Simulation summary

Compound	Space group	Case	Functional	Remark	Result
PtSe₆Sn₂	No. 162	+1.5% biaxial strain in the (0001) plane, other dimensions held	rVV10	-	lowest optical phonon at the zone centre (negative if imaginary) 48.05 cm⁻¹
SrB2PtO6	R-3	-	PBEsol	-	lowest optical phonon at the zone centre (negative if imaginary) 119.8 cm⁻¹; mean electronic relative permittivity 4.520; long-wavelength refractive index (mean over directions) 2.126; birefringence (extraordinary less ordinary index) -0.428
Ca₃InO	No. 221	-	HSE06	-	lowest optical phonon at the zone centre (negative if imaginary) 111.0 cm⁻¹
FeHf₂Mo	No. 225	-	HSEsol	-	lowest optical phonon at the zone centre (negative if imaginary) 150.9 cm⁻¹
Al₃Hf₂Zr	No. 65	on the lattice of Hf2ZrIn3	PBEsol	-	lowest optical phonon at the zone centre (negative if imaginary) 106.9 cm⁻¹
BaBiS₃	No. 74	-	r2SCAN	-	lowest optical phonon at the zone centre (negative if imaginary) -48.45 cm⁻¹
InGaAlP3	C2221	-	r2SCAN	-	lowest optical phonon at the zone centre (negative if imaginary) 76.50 cm⁻¹; mean lattice thermal conductivity at 300 K 28.89 W/(m K); mean lattice thermal conductivity at 300 K with a single isotope of each element 29.16 W/(m K)
SnTiGe2Te2	P4mm	-	HSE06	-	lowest optical phonon at the zone centre (negative if imaginary) 32.52 cm⁻¹
AuKO₂	No. 63	+1.5% biaxial strain in the (001) plane, other dimensions held	PBEsol	-	lowest optical phonon at the zone centre (negative if imaginary) 78.66 cm⁻¹; mean electronic relative permittivity 3.502; long-wavelength refractive index (mean over directions) 1.871
MoPdNi2Ge2	P4mm	-0.5% uniaxial strain along [001]	SevenNet-l3i5 (machine-learned potential)	-	lowest optical phonon at the zone centre (negative if imaginary) 80.40 cm⁻¹
AuHgS	Cmcm	-	PET-OMAD-S (machine-learned potential)	doubtful: it relaxed to a cell whose proportions differ from the given one's by over 8%	lowest optical phonon at the zone centre (negative if imaginary) -96.71 cm⁻¹
W4S5Se3	P3m1	-	GFN1-xTB (tight binding)	-	lowest optical phonon at the zone centre (negative if imaginary) 16.34 cm⁻¹